Calculated properties

| formula | symmetry | case | observed | method | result |
|---|---|---|---|---|---|
| Cu₂S | P4₃2₁2, No. 96 | - | - | DFT (r2SCAN) | Cu RMS displacement per axis at 298 K 0.119 Å; S RMS displacement per axis at 298 K 0.099 Å |
| Ti5ON4 | Immm | - | - | DFT (r2SCAN) | stiffness matrix element C11 501 GPa; stiffness matrix element C12 128 GPa; stiffness matrix element C13 208 GPa; stiffness matrix element C22 597 GPa; stiffness matrix element C23 129 GPa; stiffness matrix element C33 492 GPa |
| AgYSr₂Se₄ | P2/m, No. 10 | at 4 gigapascals | - | hybrid DFT (HSE06) | calculated Eg (direct) 2.031 eV |
| monoclinic ZrO₂ | P2₁/c, No. 14 | hydrogen in an interstitial position, at the defect's most favorable μ limit | - | r²SCAN with HSE06 band edges | energy of defect formation with the Fermi level at the gap centre 0.69 eV |
| D022 Al₃Nb | - | - | Al3Nb (tI8 (Al3Ti type), I4/mmm): band gap = 0 eV (a metal, no gap) | DFT (r2SCAN) | calculated band gap Eg 0.00 eV |
| Re₂Si | Fddd, No. 70 | - | - | DFT (r2SCAN) | atomic volume 13.6 Å3/atom |
| NpSr₂RbO₆ | P2₁/c, No. 14 | - | - | r²SCAN shifted to the HSE06 gap | zero-frequency electronic refractive index 1.90; electronic part of the relative permittivity (εel) 3.61; refractive index at 589 nm 1.95; Δn(λ → ∞) 0.036; optical anisotropy Δn (589 nm) 0.037; Abbe coefficient 23 |
| CoNa₂Si₄O₁₀ | P-1, No. 2 | - | - | r²SCAN+U | stiffness matrix element C11 171 GPa; stiffness matrix element C12 29.4 GPa; stiffness matrix element C13 32.5 GPa; stiffness matrix element C22 54.7 GPa; stiffness matrix element C23 37.8 GPa; stiffness matrix element C33 169 GPa |
| Ti₄BBi | P2₁/m, No. 11 | - | - | DFT (r2SCAN) | calculated band gap Eg 0.00 eV |
| RhLa₆Sb₂ | P-62m, No. 189 | - | - | r²SCAN+rVV10 | 5s orbital population per Sb atom (occupied states) 1.5; normalized first moment of the occupied Sb 5s projected density of states about EF -9.25 eV; 5p orbital population per Sb atom (occupied states) 3.6; normalized first moment of the occupied Sb 5p projected density of states about EF -2.58 eV |
| CaV2O6 | C2/m | -1.2% biaxial strain in the (001) plane | - | DFT (r2SCAN) | atomic volume 14.0 Å3/atom |
| InMn₅ | Cmmm, No. 65 | - | - | DFT (PBEsol) | lattice parameter a 3.832 Å; lattice parameter b 10.08 Å; c-axis length 3.824 Å; density 8.758 g cm⁻³; mean nearest-neighbour distance 2.416 Å; minimum first-shell distance around Mn 2.277 Å |